DFT results

Formula	Space group	Case	Theory	Remark	Result
cubic ZnO2	-	substitutional Ir impurity at the Zn site, substituted fraction x = 1/8	AM05	-	total magnetic moment per cell 0.996 μB; largest single-site spin moment (m_max) 0.074 μB
orthorhombic V2CaO5	Pmmn	substitutional Sc impurity at the vanadium site, substituted fraction x = 1/8	DFT-PBEsol	doubtful: the moment doesn't fit the electron count, so bands are partly filled on this k-mesh	total magnetic moment per cell 0.847 μB; largest single-site spin moment (m_max) 0.669 μB
BaIn2O4	I41/amd	N substituting for O, 1 in 16	WC	-	total magnetic moment per cell 1 μB; largest single-site spin moment (m_max) 0.758 μB
half-Heusler VRuSb	F-43m	Mn substituting for Ru, 1 in 8	LDA+U	doubtful	total magnetic moment per cell 0.999 μB; largest single-site spin moment (m_max) 3.416 μB
CoPtF6	R-3	Cr substituting for Co, 1 in 4	DFT (r2SCAN)	-	total magnetic moment per cell 11 μB; largest single-site spin moment (m_max) 2.702 μB
triclinic ordered Sn0.1Ge0.2Si0.7	P1	neutral vacancy on the Si sublattice (site 2 of 7), simulation box of 30 atoms	MS0	doubtful: the moment doesn't fit the electron count, so bands are partly filled on this k-mesh	total magnetic moment per cell 0.889 μB; largest single-site spin moment (m_max) 0.192 μB
rhombohedral AlRbC2O6	R-3	neutral vacancy on the Al sublattice, simulation box of 40 atoms	DFT-PBEsol	-	total magnetic moment per cell 3 μB; largest single-site spin moment (m_max) 0.196 μB
tetragonal ZnCu2I4	I-42m	neutral vacancy on the I sublattice, simulation box of 35 atoms	PBEsol+SOC	-	total magnetic moment per cell 0.993 μB; largest single-site spin moment (m_max) 0.251 μB; maximum magnitude of the site-projected orbital moment 0.005 μB
Na2AgTlF6	R3	Pb substituting for Tl, 1 in 4	WC	-	total magnetic moment per cell 1 μB; largest single-site spin moment (m_max) 0.196 μB
tetragonal CdSiP2	I-42d	substitutional Mn impurity at the Cd site, substituted fraction x = 1/10	DFT (LDA)	-	total magnetic moment per cell 5 μB; largest single-site spin moment (m_max) 4.516 μB
Sc6IrO12	R-3	neutral O vacancy (3-fold site), 38-atom cell	DFT (r2SCAN)	-	total magnetic moment per cell 4 μB; largest single-site spin moment (m_max) 1.000 μB
rhombohedral TlRbI2	R3m	substitutional Cd impurity at the Tl site, substituted fraction x = 1/7	DFT (LDA)	-	total magnetic moment per cell 1 μB; largest single-site spin moment (m_max) 0.515 μB
orthorhombic CuSiO3	Pmma	substitutional P impurity at the Cu site, substituted fraction x = 1/6	r2SCAN+D3(BJ)	not the ground state	total magnetic moment per cell 4 μB; largest single-site spin moment (m_max) 0.713 μB
tetragonal In2FeS4	I-42m	neutral S interstitial, simulation box of 35 atoms	PBE0-1/3	-	total magnetic moment per cell 20 μB; largest single-site spin moment (m_max) 3.571 μB
tetragonal ordered Ga0.25Al0.75N	I-42m	neutral vacancy on the Al sublattice (site 1 of 2), simulation box of 40 atoms	DFT (LDA)	-	total magnetic moment per cell 3 μB; largest single-site spin moment (m_max) 0.535 μB
trigonal MgCa2S3	P-3m1	substitutional Li impurity at the Mg site, substituted fraction x = 1/4	DFT-PBEsol	doubtful: the moment doesn't fit the electron count, so bands are partly filled on this k-mesh	total magnetic moment per cell 0.623 μB; largest single-site spin moment (m_max) 0.057 μB
orthorhombic VYO3	Pnma	substitutional Ba impurity at the Y site, 25% Ba doping	AM05+U	-	total magnetic moment per cell 7 μB; largest single-site spin moment (m_max) 1.866 μB
hexagonal MnLa4OS6	P6_3mc	substitutional N impurity at the O site, substituted fraction x = 1/4	DFT (LDA)	not the ground state	total magnetic moment per cell 19 μB; largest single-site spin moment (m_max) 4.499 μB
monoclinic Cu3Li12Se2Br13	Cm	well-separated dopants	r2SCAN+D3(BJ)	doubtful: the moment doesn't fit the electron count, so bands are partly filled on this k-mesh	total magnetic moment per cell 0.995 μB; largest single-site spin moment (m_max) 0.482 μB
orthorhombic MnSc2TeO8	Cmmm	substitutional Nb impurity at the Te site, substituted fraction x = 1/4	TASK	-	total magnetic moment per cell 11 μB; largest single-site spin moment (m_max) 3.111 μB
hexagonal MnTaB4	P6/mmm	neutral vacancy on the B sublattice, simulation box of 48 atoms	DFT (LDA)	doubtful	total magnetic moment per cell 0.380 μB
monoclinic PtCs2P2	C2/c	substitutional Se impurity at the P site, substituted fraction x = 1/12	DFT (r2SCAN)	-	total magnetic moment per cell 0.999 μB; largest single-site spin moment (m_max) 0.273 μB
LuGe2TaO8	I-4	N substituting for O (site 2 of 2), 1 in 16	LMBJ	-	total magnetic moment per cell 1 μB; largest single-site spin moment (m_max) 0.611 μB
tetragonal ADA (H6AsNO4)	-	substitutional S impurity at the N site, substituted fraction x = 1/4	DFT (r2SCAN)	-	total magnetic moment per cell 1 μB
KTaO3	Pm-3m	Ru substituting for Ta, 1 in 8	BEEF-vdW	-	total magnetic moment per cell 3.001 μB; largest single-site spin moment (m_max) 1.806 μB
ecandrewsite (TiZnO3)	-	substitutional Mo impurity at the Ti site, substituted fraction x = 1/8	r2SCAN+rVV10	-	total magnetic moment per cell 2 μB
trigonal Ga4In2N5As	P3	neutral vacancy on the N sublattice (next to 4 Ga), simulation box of 36 atoms	r2SCAN+rVV10	doubtful	total magnetic moment per cell 0.481 μB; largest single-site spin moment (m_max) 0.019 μB
trigonal AlSiCN	P3m1	substitutional vanadium impurity at the Si site, substituted fraction x = 1/18	r2SCAN+D3(BJ)-ATM	-	total magnetic moment per cell 1 μB; largest single-site spin moment (m_max) 0.751 μB
alpha-WO3	P4/ncc	substitutional Ru impurity at the W site, substituted fraction x = 1/8	DFT-PBEsol	doubtful: the moment doesn't fit the electron count, so bands are partly filled on this k-mesh	total magnetic moment per cell 1.333 μB; largest single-site spin moment (m_max) 0.508 μB